DFT results

r²SCAN+rVV10 run on tetragonal CaHCl(001)/orthorhombic InSbS3(001) finished: work of interfacial separation = 0.21 J m-2, minimum distance across the interface d_min = 3.37 Å, potential step due to the interface dipole = -0.12 eV